Calculated properties

Calculations on the point defect V_Y in LaY7O12 (lanthanum yttrium oxide) in C2/c (4e (0, 0.72, 0.25)) with r2SCAN with HSE06 band edges (remark: further charges may be stable) yield a (-2/-3) defect level above the top of the valence band of 1.82 eV and a (-2/-3) defect level below the bottom of the conduction band of 3.75 eV.

Calculations on the point defect V_S in MgIn2S4 (magnesium indium sulfide) in Fd-3m with DD-RSH-CAM (remark: further charges may be stable) yield a (+2/0) defect level above the top of the valence band of 2.39 eV and a (+2/0) defect level below the bottom of the conduction band of 0.94 eV.